Calculated properties

HSE06 with r2SCAN's spin-orbit shift gives the ZrSe2/Mo0.75W0.25Se2 vdW heterojunction a calculated Eg(Mo0.75W0.25Se2) of 1.776 eV and a calculated Eg(ZrSe2) of 1.075 eV. r2SCAN predicts that dialuminum triselenide [Cc] (remark: signs depend on the cell's orientation) has an EO coefficient r33 of 1.65 pm/V, an EO coefficient r13 of -1.64 pm/V, an EO coefficient r51 of -0.84 pm/V, an EO coefficient r42 of -0.72 pm/V, an EO coefficient r23 of -0.49 pm/V and an EO coefficient r53 of 0.42 pm/V. r2SCAN gives ZrTi2Ga5 [I4/mmm] an electric field gradient Vzz at Zr of 0.63 ×10²¹ V/m², a ηQ(Zr) of 0.00, a Zr NQCC (absolute value) of 2.67 MHz, a highest pure quadrupole resonance frequency of zirconium of 0.801 MHz, an electric field gradient Vzz at Ti of 2.96 ×10²¹ V/m² and a ηQ(Ti) of 0.00. PBEsol gives SnSb3 [Pmm2] a calculated bandgap of 0.0 eV.